{"formula": "ScAlP2", "sg": "#156", "xc": "r2SCAN+rVV10", "magnetic moment per formula unit [μB]": 0.00}
{"formula": "Co2Si3", "sg": "#116", "xc": "r2SCAN", "magnetic moment per formula unit [μB]": 0.98}
{"formula": "CsNi2As2", "sg": "I4/mmm", "xc": "r2SCAN", "magnetic moment per formula unit [μB]": 0.00}
{"formula": "BaSrCaWO6", "sg": "Pc", "xc": "r2SCAN", "magnetic moment per formula unit [μB]": 0.00}
{"formula": "BaMg5As4", "sg": "P-3m1", "xc": "r2SCAN", "magnetic moment per formula unit [μB]": 0.00}
{"formula": "CaPt2Ge2", "sg": "P4/nmm", "xc": "r2SCAN", "magnetic moment per formula unit [μB]": 0.00}
{"formula": "Y27Ge53", "sg": "#5", "xc": "r2SCAN", "magnetic moment per formula unit [μB]": 0.00}
{"formula": "Zr2Pt2GaSb", "sg": "#122", "xc": "r2SCAN", "magnetic moment per formula unit [μB]": 0.00}
{"formula": "strontium pernitride", "sg": "#139", "xc": "r2SCAN", "magnetic moment per formula unit [μB]": 0.00}
{"formula": "TlBeF3", "sg": "Pnma", "xc": "PBE", "magnetic moment per formula unit [μB]": 0.00}
{"formula": "Co4Cu3PtNi6", "sg": "#1", "xc": "r2SCAN", "remark": "another spin order may be lower", "magnetic moment per formula unit [μB]": 12.06}
{"formula": "CdCoSe2", "sg": "P-4m2", "xc": "r2SCAN-L", "remark": "not the ground state", "magnetic moment per formula unit [μB]": 3.00}